Calculated properties

* monoclinic InAl3GaSb5 in Cm: hybrid DFT (HSE06) (remark: doubtful) extinction coefficient κ (λ = 589 nm) 0.308
* 3R-calcium disilicide: PBEsol+D3 D(E) averaged from about 0.2 eV below to about 0.2 eV above E_F 0.290 states/eV per atom, Fermi-surface average of v_F 4.041 10⁵ m/s
* TaRhS4 in Pmn21: r2SCAN+rVV10 theoretical min. direct gap 0.58 eV, bandgap calculated with spin–orbit coupling (SOC) 0.52 eV
* monoclinic BaPd(SO4)2 in C2/m: DFT (r2SCAN) shear modulus 13.6 GPa, Young's modulus 35.7 GPa, Poisson ratio 0.31, crystal density 3.84 g/cm3, bulk modulus (K) 21.1 GPa, universal elastic anisotropy (A_U) 9.6